Computed values

Q: What does r²SCAN give for Ag3HgRu4O12 [P1]?
A: The density is 7.12 g/cm³ and the cohesive energy is 4.20 eV/atom.

Task: estimate the r2SCAN+rVV10 result for amorphous Ta58Si25Hf17 oxide (remark: a learned potential made the glass).
Answer: density 6.21 g/cm³

Task: estimate the HSE06 result for AgFeBr<sub>2</sub>I<sub>2</sub> [#5].
Answer: density 3.952 g/cm³, mean distance to the nearest neighbour 2.494 Å, lattice constant a 9.052 Å, lattice constant b 11.45 Å, lattice constant c 6.392 Å and β of the conventional cell 132.9 °

Q: What does r2SCAN+rVV10 give for Tl2AgU2Se6 [C2/m]?
A: The density is 7.36 g/cm³.

Task: estimate the r²SCAN result for sodium chromate (Na<sub>2</sub>CrO<sub>4</sub>) [#63].
Answer: density 2.84 g/cm³, energy above competing phases -134 meV/atom and cohesive energy 4.49 eV/atom
As measured, it has a density of 2.723 g/cm³ (orthorhombic, 298 K) and a cohesive energy of 2950.1 kJ/mol (enthalpy of atomisation at 298.15 K).

Q: What does r²SCAN give for BaYNaSe<sub>3</sub> [#63]?
A: The density is 4.759 g/cm³, the mean distance to the nearest neighbour is 2.809 Å, the lattice constant a is 4.394 Å, the lattice constant b is 14.25 Å, the lattice constant c is 10.84 Å and the mean distance from the Na site to its 4 nearest neighbours is 2.669 Å.

Task: estimate the r²SCAN result for HfIr<sub>6</sub>Sn [#38].
Answer: density 19.51 g/cm³, mean distance to the nearest neighbour 2.775 Å, lattice constant a 7.886 Å, lattice constant b 5.597 Å and lattice constant c 16.78 Å

Q: What does r2SCAN+rVV10 give for scandium dihydrogen phosphate (Sc(H<sub>2</sub>PO<sub>4</sub>)<sub>3</sub>) [#161]?
A: The density is 2.09 g/cm³, the energy above competing phases is 9 meV/atom and the cohesive energy is 4.93 eV/atom.

Task: estimate the r²SCAN result for BaZnTe2O7 [Ama2].
Answer: density 6.03 g/cm³, energy above competing phases -16 meV/atom and cohesive energy 4.24 eV/atom

Task: estimate the r²SCAN result for DyPt2Si2 [I4/mmm] (remark: elastically unstable).
Answer: density 11.9 g/cm³

Q: What does r2SCAN+rVV10 give for RbAgHfTe<sub>3</sub> [#11]?
A: The density is 6.57 g/cm³, the energy above competing phases is -17 meV/atom and the cohesive energy is 3.94 eV/atom.

Q: What does r²SCAN give for Al2Si5C5N2 [R3m]?
A: The density is 3.23 g/cm³, the energy above competing phases is 33 meV/atom and the cohesive energy is 6.23 eV/atom.